crystal & symmetry & case & theory & remark & result \\
\hline
orthorhombic magnesium orthogermanate & Pnma & temperature: 300 & Boltzmann equation in the hybrid HSE06 & - & direction-averaged lattice thermal conductivity κ_lat at 300 K from the HSE06 phonon BTE 6.99 W m⁻¹ K⁻¹; HSE06 Boltzmann-transport lattice thermal conductivity κ_l along the poorest-conducting direction at 300 K 4.48 W m⁻¹ K⁻¹; max-to-min anisotropy ratio of the phonon thermal conductivity at 300 K from HSE06 BTE calculations 1.91; HSE06-BTE average phonon linewidth normalized by frequency at 300 K 1.78 %; κ_C/(κ_P + κ_C) at 300 K (phonon BTE, HSE06) 6.40 % \\
HgW6O18 & P6 & temperature: 300 & Boltzmann equation in the hybrid HSE06 & - & direction-averaged lattice thermal conductivity κ_lat at 300 K from the HSE06 phonon BTE 5.02 W m⁻¹ K⁻¹; HSE06 lattice thermal conductivity along the least conductive direction at 300 K 3.12 W m⁻¹ K⁻¹; lattice thermal conductivity anisotropy κ_max/κ_min at 300 K (HSE06) 2.8; average frequency-normalised phonon broadening at 300 K at the HSE06 level 2.1 %; κ_C/(κ_P + κ_C) at 300 K (phonon BTE, HSE06) 9.62 % \\
Mg2In2SeS4 & P-3m1 & temperature: 300 & Boltzmann equation in the hybrid HSE06+D3 & - & direction-averaged lattice thermal conductivity κ_lat at 300 K from the HSE06 phonon BTE 7.63 W m⁻¹ K⁻¹; HSE06 Boltzmann-transport lattice thermal conductivity κ_l along the poorest-conducting direction at 300 K 2.20 W m⁻¹ K⁻¹; max-to-min anisotropy ratio of the phonon thermal conductivity at 300 K from HSE06 BTE calculations 4.69; HSE06-BTE average phonon linewidth normalized by frequency at 300 K 2.01 %; κ_C/(κ_P + κ_C) at 300 K (phonon BTE, HSE06) 2.24 % \\
trigonal BiZrRuO6 & P312 & temperature: 300 & Boltzmann equation in the hybrid HSE06 & without scattering by spins & direction-averaged lattice thermal conductivity κ_lat at 300 K from the HSE06 phonon BTE 1.42 W m⁻¹ K⁻¹; HSE06 Boltzmann-transport lattice thermal conductivity κ_l along the poorest-conducting direction at 300 K 1.31 W m⁻¹ K⁻¹; max-to-min anisotropy ratio of the phonon thermal conductivity at 300 K from HSE06 BTE calculations 1.13 \\
monoclinic BaMn2O(AsO4)2 & C2 & temperature: 300 & Boltzmann equation in the hybrid HSE06 & without scattering by spins & direction-averaged lattice thermal conductivity κ_lat at 300 K from the HSE06 phonon BTE 2.55 W m⁻¹ K⁻¹; HSE06 Boltzmann-transport lattice thermal conductivity κ_l along the poorest-conducting direction at 300 K 1.44 W m⁻¹ K⁻¹; max-to-min anisotropy ratio of the phonon thermal conductivity at 300 K from HSE06 BTE calculations 2.53 \\
orthorhombic indium titanate & Pnma & temperature: 300 & Boltzmann equation in the hybrid HSE06 & - & direction-averaged lattice thermal conductivity κ_lat at 300 K from the HSE06 phonon BTE 4.95 W m⁻¹ K⁻¹; HSE06 Boltzmann-transport lattice thermal conductivity κ_l along the poorest-conducting direction at 300 K 4.12 W m⁻¹ K⁻¹; max-to-min anisotropy ratio of the phonon thermal conductivity at 300 K from HSE06 BTE calculations 1.39; HSE06-BTE average phonon linewidth normalized by frequency at 300 K 3.68 %; κ_C/(κ_P + κ_C) at 300 K (phonon BTE, HSE06) 16.63 % \\
Tm3O4F & R-3m & temperature: 300 & Boltzmann equation in the hybrid HSE06 & - & direction-averaged lattice thermal conductivity κ_lat at 300 K from the HSE06 phonon BTE 2.74 W m⁻¹ K⁻¹; HSE06 Boltzmann-transport lattice thermal conductivity κ_l along the poorest-conducting direction at 300 K 2.01 W m⁻¹ K⁻¹; max-to-min anisotropy ratio of the phonon thermal conductivity at 300 K from HSE06 BTE calculations 1.55; HSE06-BTE average phonon linewidth normalized by frequency at 300 K 4.32 %; κ_C/(κ_P + κ_C) at 300 K (phonon BTE, HSE06) 19.62 % \\
HfCl2 & P63/mmc & temperature: 300 & Boltzmann equation in the hybrid HSE06+D3 & - & direction-averaged lattice thermal conductivity κ_lat at 300 K from the HSE06 phonon BTE 50.73 W m⁻¹ K⁻¹; HSE06 Boltzmann-transport lattice thermal conductivity κ_l along the poorest-conducting direction at 300 K 2.58 W m⁻¹ K⁻¹; max-to-min anisotropy ratio of the phonon thermal conductivity at 300 K from HSE06 BTE calculations 28.99; HSE06-BTE average phonon linewidth normalized by frequency at 300 K 0.28 %; κ_C/(κ_P + κ_C) at 300 K (phonon BTE, HSE06) 0.10 % \\